First-principles data

With DFT-r2SCAN, we obtain for GeMgNa2O4 (Pc) a net magnetic moment of 0.00 μB/atom.